{"compound": "In4GaNAs4", "space_group": "I-4, No. 82", "method": "PBEsol", "calculated gap between filled and empty levels [eV]": 0.000}
{"compound": "FeTi2O5", "space_group": "P-1", "system": "N substituting for O (next to 2 Fe and 2 Ti), 1 in 20", "method": "PBEsol", "remark": "doubtful: it relaxed to a cell whose proportions differ from the given one's by over 8%", "calculated gap between filled and empty levels [eV]": 0.000}
{"compound": "Cu2HgSnSe4", "space_group": "Pmn21", "system": "Bi substituting for Sn, 1 in 4", "method": "PBEsol", "calculated gap between filled and empty levels [eV]": 0.000}
{"compound": "BaCoS2O8", "space_group": "C2/m", "system": "neutral Co interstitial, 36-atom cell", "method": "r2SCANh", "calculated gap between filled and empty levels [eV]": 0.310, "net spin moment of the cell [μB]": 10, "largest spin moment on one atom [μB]": 2.452}